Calculated properties

With HSE06 hybrid DFT, we obtain for I$_3$OsPr$_3$ in #11 (remark: 4f levels left out) a computed band-gap energy of 0.40 eV.
Calculations on AsNi$_3$Si$_5$ in #44 with r2SCAN meta-GGA yield a formation energy from the elements of -0.24 eV per atom.
With r2SCAN meta-GGA, we obtain for HoMn$_2$Si$_2$ in #139 (remark: 4f moments left out) a maximum atomic magnetic moment μ$_{max}$ of 2.35 μB, a magnetization of 0.00 T, an absolute spin polarisation at the Fermi level of 0.0 % and a magnetic energy difference ΔE = E$_{other}$ − E$_{FM}$ (lowest-energy other order) of -30 meV per magnetic atom. In the lab, it shows a saturation moment per atom of 1.33 μB (ThCr2Si2 type, powder, 4.2 K, at 20 kOe, Faraday method).
With MS2, we obtain for NiP$_4$Si$_3$ in #121 (+2% isotropic strain within the (001) plane) a computed direct band gap of 0.621 eV.
With DFT (PBE), we obtain for O$_4$SrW in #121 a ρ of 5.49 g/cm^3, an E$_{compound}$ − E$_{competing}$ phases of 83 meV/atom and an E$_{coh}$ of 6.35 eV per atom. In experiments on O4SrW (scheelite, I41/a), the density is 6.35 g/cm³ (calculated from X-ray cell).
With r2SCAN meta-GGA, we obtain for Th2Ta5N9 in P4/mmm a ρ of 11.89 g/cm^3, an E$_{compound}$ − E$_{competing}$ phases of 311 meV/atom, an E$_{coh}$ of 7.19 eV per atom and a density of states at the Fermi level of 0.35 per eV per atom.
Calculations on NaLi2Sb in Fm-3m with r²SCAN+rVV10 yield a computed min. direct gap of 2.46 eV.
Calculations on B$_2$Hg$_2$MgRh$_5$ in #127 with r2SCAN meta-GGA yield a net spin moment of 0.00 μB/atom.
Calculations on GaInP$_2$ in #156 with DFT (PBEsol) yield an atomic volume of 22.7 Å³/atom.
Calculations on the (11$\bar{2}$0) surface plane of AlIn$_2$Sb$_3$ in #156 (6.7 Å slab) with DFT-LDA yield a surface formation energy of 0.58 J m⁻².
With DFT (PBE), we obtain for MgBeSi3C4 in P3m1 a ρ of 3.07 g/cm^3, an E$_{compound}$ − E$_{competing}$ phases of 106 meV/atom and an E$_{coh}$ of 5.67 eV per atom.
With HSE06 hybrid DFT, we obtain for AlBrO in #45 a computed min. direct gap of 4.39 eV.
Calculations on Mo$_3$Ti in #65 with DFT (PBE) yield an electronic density of states near the Fermi level (within about 0.2 eV) of 0.873 states/eV per atom and an avg. Fermi velocity v$_F$ of 4.556 10⁵ m/s.
With LDA+SOC, we obtain for SeTe$_7$W$_4$ in #6 (+3% isotropic strain within the (001) plane) a computed band-gap energy of 0.00 eV.
Calculations on CdPdSb in #216 with isotropic Eliashberg theory in PBEsol yield an isotropic Migdal–Eliashberg critical temperature of 0.0 K.
Calculations on B$_2$O$_6$U in #5 with r²SCAN+rVV10 yield a ρ of 5.25 g/cm^3, an E$_{compound}$ − E$_{competing}$ phases of -12 meV/atom and an E$_{coh}$ of 6.85 eV per atom. Measurements on B2O6U (C2/c) find a density of 5.1 g/cm³ (calculated from X-ray cell, X-ray diffraction).
With r2SCAN meta-GGA, we obtain for BeSiN2 in Pmc21 a ρ of 3.26 g/cm^3, an E$_{compound}$ − E$_{competing}$ phases of 6 meV/atom and an E$_{coh}$ of 5.90 eV per atom. As measured, BeSiN2 (wurtzite, P63mc) has a density of 3.24 g/cm³ (X-ray density).
Calculations on Sc substituting for Ti in TiCoNiSi3 in R3m (under -1% of biaxial strain in the (0001) plane (on the ordered crystal's own axes), 1 in 4) with DFT (PBE) yield an electronic density of states near the Fermi level (within about 0.4 eV) of 0.446 states/eV per atom.
Calculations on Ni$_4$SbZr in #216 with r2SCAN meta-GGA yield a formation energy from the elements of -0.33 eV per atom.
Calculations on La4GeSiI4 in P-3m1 (temperature: 300) with Boltzmann equation in PET-MAD, on a structure that the potential relaxed and DFT didn't yield a fractional contribution of the wave-like channel to κ$_{ph}$ at T = 300 K from the BTE using a machine-learning potential (MLP) of 2 %, a τ$_{4ph}$⁻¹/τ$_{tot}$⁻¹ for heat-carrying phonons at T = 300 K (machine-learned potential, Boltzmann equation) of 9 % and a mean free path above which phonons carry half of the heat at 300 K (Boltzmann transport, machine-learned potential) of 34.5 nm.
Calculations on Br$_4$Pd in #65 with HSE06 hybrid DFT yield a computed band-gap energy of 0.08 eV.
With r2SCAN meta-GGA, we obtain for Al$_2$C$_2$Ti$_3$W in #156 an electronic density of states near the Fermi level (within about 0.2 eV) of 0.349 states/eV per atom, an isotropic shear modulus μ (Hill approximation) of 130.3 GPa, a Young's modulus (Voigt–Reuss–Hill average) of 310.2 GPa, a stiffness matrix element C11 of 340.9 GPa, a stiffness matrix element C12 of 77.58 GPa and a stiffness matrix element C13 of 88.02 GPa.
Calculations on HfN$_2$Ti in #123 (superlattice period 1 + 1) with DFT (PBEsol) yield a ρ of 10.07 g/cm^3, an average distance from each atom to its closest neighbor of 2.182 angstrom, an a of 3.099 angstrom, a c of 4.365 angstrom, a mean interatomic distance between hafnium and its 6 nearest neighbouring atoms of 2.189 angstrom and a mean interatomic distance between titanium and its 6 nearest neighbouring atoms of 2.189 angstrom.
Calculations on H$_3$V$_2$Zr in #160 with r2SCAN meta-GGA (remark: the magnetic order is undecided) yield a net spin moment of 0.00 μB/atom.